monoclinic Ba2 F14 Fe2 Zn1 (Pc) by r2SCAN+U => cell volume 520.6 Å³, number of formula units Z 2
Ta2TiC3 (Immm) by MACE-MPA-0 (machine-learned potential) => unit cell volume (Z = 2) 130.1 Å³, volume per atom 10.84 Å³
Sn3ZrS4Se4 (P-3m1) by r2SCAN+D3(BJ) => volume of the unit cell 294.5 Å³, number of formula units Z 1, volume per atom 24.54 Å³
tetragonal Au3 Pd1 (I4/mmm) by EAM (force field) => unit cell volume 131.2 Å³, number of atoms in the cell 8
monoclinic Bi1 O3 Sr1 (P2₁/c) by DFT-r2SCAN => unit cell volume 311.2 Å³, number of atoms in the cell 20, volume per atom 15.56 Å³
orthorhombic Br1 Cl2 Cs3 (Immm) by vdW-DF-cx => cell volume V (Z = 2) 523.8 Å³
tetragonal Cu1 Mg2 Ni1 (P4/mmm) by DFT (LDA) => volume of the unit cell 56.02 Å³, number of formula units Z 1
SmYAu2Bi4 (P4mm) by MACE-MPA-0 (machine-learned potential) => cell volume 216.5 Å³, number of atoms in the cell 8
orthorhombic Cu3 Ni1 (Pmmm) by SevenNet-l3i5 (machine-learned potential) => unit-cell volume 45.81 Å³, number of formula units Z 1
tetragonal Fe1 Ni1 (P4/mmm) by SevenNet-l3i5 (machine-learned potential) => cell volume V 61.41 Å³, number of atoms in the cell 6
rhombohedral Mg3 O6 Rh1 V1 (R3̄c) by PBE+U => unit cell volume (hexagonal axes) 766.9 Å³, number of atoms in the cell 66, volume per atom 11.62 Å³
rhombohedral In2 O6 Sn1 Zn1 (R3) by DFT-HSE06 => conventional cell volume (hexagonal axes) 360.0 Å³, number of atoms in the cell 30, volume per atom 12.00 Å³
tetragonal H4 Mg1 Zr1 (P4/mmm) by DFT-r2SCAN => volume of the unit cell 53.10 Å³, number of atoms in the cell 6
monoclinic C1 O8 Rb3 V1 (Cm) by DFT-r2SCAN => volume of the unit cell 431.2 Å³, number of formula units Z 2
hexagonal Co3 Sc2 Si1 (P6₃/mmc) by PET-OMat-S (machine-learned potential) => unit cell volume (12 atoms) 163.5 Å³
TlZnAsO4 (P21) by r2SCAN+rVV10 => unit cell volume (Z = 4) 438.2 Å³
trigonal N2 Sn1 Zn1 (P3m1) by DFT (LDA) => conventional cell volume 53.26 Å³, number of atoms in the cell 4, volume per atom 13.31 Å³
LiFeS2 (P-3m1) by SevenNet-0 (machine-learned potential) => unit cell volume 57.61 Å³, number of formula units Z 1
orthorhombic Al2 S6 Ta1 Zn1 (Pmc2₁) by r2SCAN+rVV10 => cell volume V (80 atoms) 1467 Å³
monoclinic F5 O1 Sn1 V1 (C2/m) by PBE+U => volume of the unit cell (32 atoms) 442.2 Å³
BeZnTe2 (P3m1) by PET-OMAD-S+D3(BJ) (machine-learned potential) => unit cell volume (Z = 1) 96.44 Å³
orthorhombic Hf1 O2 (Pca2₁) by DFT-PBE => volume of the conventional unit cell (12 atoms) 134.1 Å³
triclinic Fe3 In2 O6 (P1̄) by r2SCAN+U => unit cell volume (Z = 1) 133.2 Å³, volume per atom 12.11 Å³
hexagonal Ga2 Sr1 (P6/mmm) by r2SCAN+D3(BJ)-ATM => cell volume V (Z = 1) 75.99 Å³, volume per atom 25.33 Å³